{"compound": "TaMoN", "space_group": "P4/nmm, No. 129", "method": "TPSS", "cell volume (6 atoms) [Å³]": 74.62}
{"compound": "Hg₂Zn₂S₃Se", "space_group": "P3m1, No. 156", "method": "revPBE+D3(BJ)", "unit cell volume (8 atoms) [Å³]": 183.8}
{"compound": "SrCa₂NAs", "space_group": "P4/mmm, No. 123", "method": "GAM", "cell volume [Å³]": 121.9, "number of formula units Z": 1}
{"compound": "Sb₈Te₃Se₉", "space_group": "Pm, No. 6", "method": "PBE+D3(BJ)", "unit cell volume [Å³]": 553.0, "number of formula units Z": 1, "volume per atom [Å³]": 27.65}